Simulation summary

[SCAN+rVV10] trigonal MgSrAu₂Zn₂ [P3̄m1]: DOS within ~0.2 eV of EF = 0.385 states/eV per atom
[HSE] tetragonal TiZn₂Si [P4/mmm], -2% isotropic strain within the (001) plane: DOS within ~0.2 eV of EF = 0.224 states/eV per atom, mean Fermi velocity ⟨vF⟩ = 7.957 10⁵ m/s, strain energy Es = 10.72 meV atom⁻¹, average of the two in-plane principal stresses (tension taken as positive) = -6.104 GPa
[WC] Hf2Rh6C [Fm-3m]: DOS within ~0.2 eV of EF = 0.650 states/eV per atom
[vdW-DF] Cu3Au-type Mg₃In: DOS within ~0.2 eV of EF = 0.421 states/eV per atom, mean Fermi velocity ⟨vF⟩ = 10.80 10⁵ m/s
[AM05] tetragonal PdNi₂Sn [P4/mmm] (remark: doubtful: the average over energy may be far from the value at the Fermi level itself, and can even change the other way): DOS within ~0.2 eV of EF = 0.613 states/eV per atom
[BLYP] rhombohedral Nb₂Mn₃Sn [R3̄m]: DOS within ~0.2 eV of EF = 1.201 states/eV per atom, electron spin polarization in an energy window around EF = 40.91 %, maximum atom-resolved spin moment = 1.430 μB
[HSE] SrAuZnSi2 [I-4m2], (100) surface, 6.4 Å film: DOS within ~0.2 eV of EF = 0.342 states/eV per atom
[r²SCAN] SnGe2 [Cmcm], (001) surface, 6.9 Å film, hydrogen-capped: DOS within ~0.2 eV of EF = 0.034 states/eV per atom
[HSE06+D3(BJ)] tetragonal Nb₅Se₂ [I4/mmm]: DOS within ~0.2 eV of EF = 0.436 states/eV per atom, elastic modulus C11 = 293.5 GPa, elastic modulus C12 = 175.2 GPa, elastic modulus C13 = 62.36 GPa, elastic modulus C33 = 146.3 GPa, elastic modulus C44 = -21.92 GPa
[HSE] hexagonal ScZnIn [P6̄2m], (101̄0) surface, 19.7 Å thick film: DOS within ~0.2 eV of EF = 0.538 states/eV per atom
[AM05] ZrNbVW [F-43m]: DOS within ~0.2 eV of EF = 1.490 states/eV per atom, mean Fermi velocity ⟨vF⟩ = 4.278 10⁵ m/s
[HSE] monoclinic CrCuTe₄ [P2/m], cell parameters taken from CrAuTe₄: DOS within ~0.2 eV of EF = 0.134 states/eV per atom, electron spin polarization in an energy window around EF = 38.54 %, maximum atom-resolved spin moment = 3.462 μB